{"formula": "Ta5Nb2Pt intermetallic", "sg": "C2/m", "xc": "r2SCAN", "shear modulus [GPa]": 69.0, "Young's modulus [GPa]": 186, "Poisson ratio": 0.35, "density [g/cm³]": 15.2, "hydrostatic bulk modulus [GPa]": 207, "universal anisotropy index": 0.11}
{"formula": "Ca2RuAuN", "sg": "P4/mmm", "xc": "r2SCAN", "daylight through a 10 nm film [%]": 40, "width of hyperbolic range [eV]": 0.00, "mean interband ε2 from 800 to 2500 nm": 33}
{"formula": "Au2HfGa intermetallic", "sg": "I4/mmm", "xc": "r2SCAN", "field gradient's asymmetry (Hf)": 0.00, "field gradient Vzz (Ga) [×10²¹ V/m²]": 8.92, "field gradient's asymmetry (Ga)": 0.00}
{"formula": "rock-salt yttrium monotelluride(100) slab", "sg": "Fm-3m", "xc": "r²SCAN+rVV10", "surface energy [J/m²]": 0.46}
{"formula": "titanium molybdenum nitride (Ti7MoN8)", "sg": "Fm-3m", "xc": "r2SCAN", "elastic constant (C11) [GPa]": 633, "elastic constant (C12) [GPa]": 142, "elastic constant (C44) [GPa]": 161}
{"formula": "Mo4Al3Pt intermetallic", "sg": "Cmm2", "xc": "r²SCAN+SOC", "density of states within about 0.2 eV of the Fermi level [states/eV per atom]": 0.603}
{"formula": "La2Ru5Ga9 intermetallic", "sg": "I4/mmm", "xc": "r2SCAN", "field gradient Vzz (La) [×10²¹ V/m²]": 16.5, "field gradient's asymmetry (La)": 0.90, "quadrupole coupling size (La) [MHz]": 82.0, "highest NQR line (La) [MHz]": 16.1}
{"formula": "LiTaO3 (lithium tantalate)", "sg": "P213", "xc": "r2SCAN", "elastic constant (C11) [GPa]": 205, "elastic constant (C12) [GPa]": 91.1, "elastic constant (C44) [GPa]": 65.4}
{"formula": "C19H15OP", "sg": "P-1", "xc": "r²SCAN+rVV10", "energy of formation [eV per atom]": -0.01}
{"formula": "AgCuGeTe4Zn", "sg": "I-4", "case": "at 300 K", "xc": "r²SCAN+rVV10", "lattice thermal conductivity within one 100 nm grain (a) [W/(m K)]": 2.0, "lattice thermal conductivity within one 100 nm grain (b) [W/(m K)]": 2.0, "lattice thermal conductivity within one 100 nm grain (c) [W/(m K)]": 1.4}
{"formula": "FrMgInF6", "sg": "Imma", "xc": "r2SCAN", "mean Bader charge (Fr) [e]": 0.96, "mean Bader charge (Mg) [e]": 1.80, "mean Bader charge (In) [e]": 2.20, "mean Bader charge (F) [e]": -0.83}
{"formula": "CaAg3Sn3 intermetallic", "sg": "R-3", "xc": "r2SCAN", "interband ε2 (0.5 eV)": 81, "interband ε2 (0.75 eV)": 69, "interband ε2 (1 eV)": 47, "interband ε2 (1.25 eV)": 41, "interband ε2 (1.5 eV)": 33, "interband ε2 (2 eV)": 27}
{"formula": "PtCuGa4 intermetallic", "sg": "P4/mmm", "xc": "the Boltzmann equation for a metal (r²SCAN, scaled by Ziman's formula, with PBEsol's spin-orbit correction)", "phonon-limited resistivity at 77 K by Ziman's formula in r2SCAN, with any correction for spin-orbit coupling [μΩ cm]": 2.22}
{"formula": "diamond cubic silicon", "sg": "Fd-3m", "case": "substitutional Ga complexed with a Mn interstitial defect", "xc": "HSE06", "net spin moment (charge +1) [μB]": 5, "net spin moment (charge 0) [μB]": 4}
{"formula": "manganese tin oxide (MnSn15O32)", "sg": "Fmmm", "xc": "B3LYP", "volume [Å³ per atom]": 12.2}
{"formula": "moëloite (Pb6S17Sb6)", "xc": "HSE06", "calculated band gap [eV]": 1.58}